First-principles data

Q: What does optB88-vdW give for PdCoSi₂ (space group No. 59)?
A: The total spin moment is 0.31 μB/formula unit.

Task: estimate the WC result for LaCrO3 (space group Pm-3m) (remark: not the ground state).
Answer: net moment 3.00 μB/formula unit

Q: What does DFT-r2SCAN give for IrNi₅ (space group No. 189)?
A: The total magnetic moment is 4.61 μB/formula unit.

Q: What does DFT-r2SCAN give for LuOs (space group Pm-3m)?
A: The total magnetic moment is 0.00 μB per formula unit.

Task: estimate the r2SCAN+rVV10 result for Ni₂CoSe₄ (space group No. 8).
Answer: magnetic moment 0.1 μB/formula unit

Q: What does DFT-r2SCAN give for CrFeCN (space group P3m1) (remark: another spin order may be lower)?
A: The net moment per formula unit is 4.27 μB.

Task: estimate the r2SCAN+rVV10 result for BiCd₂Mn₂InTe₄ (space group No. 44).
Answer: net moment per formula unit 0.00 μB

Task: estimate the DFT-r2SCAN result for NaHg7 (space group Fm-3m).
Answer: net magnetic moment 0.00 μB per formula unit